chromic oxide in R-3c was studied in MS2, where its spin moment of Cr equals 2.31 μB. Experiment gives it an ordered moment of 2.8 μB (corundum, for Cr, neutron diffraction).

1T-chromium ditelluride in P-3m1 was studied in r2SCAN+D4, where its spin moment of Cr equals 2.96 μB.

Within PBE+D3, CrOCl in Pmmn is found to have a spin moment of Cr of 2.34 μB.

Within r²SCAN, rutile chromium(IV) oxide in P4_2/mnm is found to have a spin moment of Cr of 1.83 μB.